Computed values

crystal; symmetry; method; result
Cu2 W3; I4/mmm, no. 139; mBEEF; "cell volume 139.8 Å³; number of formula units Z 2"
SrAs4; P41212; r²SCAN; cell volume (Z = 4) 601.6 Å³
C1 Ge1 Sn1 Ti1; P3m1, no. 156; PBE; "cell volume 75.51 Å³; number of atoms in the cell 4"
Sc3RhNi2Ge3; Amm2; r²SCAN; "cell volume 283.2 Å³; number of formula units Z 2; volume per atom 15.73 Å³"
Zn4As2Se; P-6m2; r²SCAN; "cell volume 166.7 Å³; number of atoms in the cell 7; volume per atom 23.82 Å³"
ordered DySe0.5S0.5; R-3m, no. 166; r²SCAN; "cell volume (hexagonal axes) 267.1 Å³; number of atoms in the cell 12"
F3 Li1 Sn1; R3m, no. 160; rev-vdW-DF2; cell volume (hexagonal axes, Z = 3) 201.9 Å³
Hf6MoW2Pd3; Cmmm; SevenNet-l3i5 (machine-learned potential); "cell volume 439.9 Å³; number of formula units Z 2"
S4 Ta1 Zr1; P2/m, no. 10; r2SCAN+rVV10; cell volume (Z = 1) 125.7 Å³
As3 Cd2 N1 Si2; C2, no. 5; PET-OMat-S (machine-learned potential); cell volume (16 atoms) 335.4 Å³
SrSc2O4; P21/m; SevenNet-0 (machine-learned potential); "cell volume 198.0 Å³; number of formula units Z 2; volume per atom 14.14 Å³"
C8 Cd3 Si8; P3m1, no. 156; r²SCAN; cell volume (57 atoms) 691.4 Å³